{"formula": "ordered In₀.₅Al₀.₅Te", "sg": "I4/mcm, no. 140", "case": "mobile electrons", "xc": "HSE06 + SOC", "highest power factor over relaxation time (300 K) [×10¹⁰ W/(m K² s)]": 3.6, "highest power factor over relaxation time (600 K) [×10¹⁰ W/(m K² s)]": 12, "highest power factor over relaxation time (900 K) [×10¹⁰ W/(m K² s)]": 22}
{"formula": "Sc₂GeO₅", "sg": "C2/c, no. 15", "case": "holes", "xc": "HSE06 + SOC", "highest power factor over relaxation time (300 K) [×10¹⁰ W/(m K² s)]": 10, "highest power factor over relaxation time (600 K) [×10¹⁰ W/(m K² s)]": 9.2}
{"formula": "GaAl₂P₃", "sg": "Cc, no. 9", "case": "holes", "xc": "r2SCAN + SOC", "highest power factor over relaxation time (300 K) [×10¹⁰ W/(m K² s)]": 19, "highest power factor over relaxation time (600 K) [×10¹⁰ W/(m K² s)]": 52, "highest power factor over relaxation time (900 K) [×10¹⁰ W/(m K² s)]": 88}
{"formula": "luzonite Ga3AlAs4", "sg": "P-43m", "case": "holes", "xc": "HSE06 + SOC", "highest power factor over relaxation time (with a coefficient of at least 100 microvolt per K, 300 K) [×10¹⁰ W/(m K² s)]": 6.6, "highest power factor over relaxation time (with a coefficient of at least 100 microvolt per K, 600 K) [×10¹⁰ W/(m K² s)]": 28}
{"formula": "monoclinic Cu₂SiS₃", "case": "holes", "xc": "HSE06 + SOC", "highest power factor over relaxation time (with a coefficient of at least 100 microvolt per K, 300 K) [×10¹⁰ W/(m K² s)]": 4.6}
{"formula": "cadmium hexacyanoruthenate(II) (Cd₂Ru(CN)₆)", "sg": "P3̄1m, no. 162", "case": "mobile electrons", "xc": "r2SCAN + SOC", "highest power factor over relaxation time (300 K) [×10¹⁰ W/(m K² s)]": 9.3, "highest power factor over relaxation time (600 K) [×10¹⁰ W/(m K² s)]": 21, "highest power factor over relaxation time (900 K) [×10¹⁰ W/(m K² s)]": 32}
{"formula": "ordered Hg₀.₅Zn₀.₅Se", "sg": "Cm, no. 8", "case": "holes", "xc": "HSE06 + SOC", "highest power factor over relaxation time (300 K) [×10¹⁰ W/(m K² s)]": 6.5, "highest power factor over relaxation time (600 K) [×10¹⁰ W/(m K² s)]": 22, "highest power factor over relaxation time (900 K) [×10¹⁰ W/(m K² s)]": 41}
{"formula": "α-lithium nitride", "case": "mobile electrons", "xc": "HSE06 + SOC", "highest power factor over relaxation time (300 K) [×10¹⁰ W/(m K² s)]": 10, "highest power factor over relaxation time (600 K) [×10¹⁰ W/(m K² s)]": 31, "highest power factor over relaxation time (900 K) [×10¹⁰ W/(m K² s)]": 56}
{"formula": "LaMg₂TaN₄", "sg": "Pmn2₁, no. 31", "case": "holes", "xc": "HSE06 + SOC", "highest power factor over relaxation time (300 K) [×10¹⁰ W/(m K² s)]": 12, "highest power factor over relaxation time (600 K) [×10¹⁰ W/(m K² s)]": 28, "highest power factor over relaxation time (900 K) [×10¹⁰ W/(m K² s)]": 38}
{"formula": "stannite CuZn₂GaS₄", "case": "mobile electrons", "xc": "r2SCAN + SOC", "highest power factor over relaxation time (300 K) [×10¹⁰ W/(m K² s)]": 1.7, "highest power factor over relaxation time (600 K) [×10¹⁰ W/(m K² s)]": 4.7, "highest power factor over relaxation time (900 K) [×10¹⁰ W/(m K² s)]": 8.5}
{"formula": "CaGeSe2", "sg": "Pm", "case": "electrons", "xc": "r2SCAN + SOC", "remark": "The undoped crystal's own electrons and holes change the coefficient by 10 μV/K or more up to 10¹⁸ per cm³ at 900 K, and the second set's often at heavier doping and lower temperature too. Those values hang on the gap, and on giving electrons and holes the same relaxation time. r2SCAN usually makes a gap too narrow. HSE06 gives these bands a gap of 1.05 eV", "highest power factor over relaxation time (with a coefficient of at least 100 microvolt per K, 300 K) [×10¹⁰ W/(m K² s)]": 4.3, "highest power factor over relaxation time (with a coefficient of at least 100 microvolt per K, 600 K) [×10¹⁰ W/(m K² s)]": 14, "highest power factor over relaxation time (with a coefficient of at least 100 microvolt per K, 900 K) [×10¹⁰ W/(m K² s)]": 46}
{"formula": "As2S5", "sg": "Fdd2", "case": "electrons", "xc": "HSE06 + SOC", "highest power factor over relaxation time (300 K) [×10¹⁰ W/(m K² s)]": 11, "highest power factor over relaxation time (600 K) [×10¹⁰ W/(m K² s)]": 23, "highest power factor over relaxation time (900 K) [×10¹⁰ W/(m K² s)]": 29}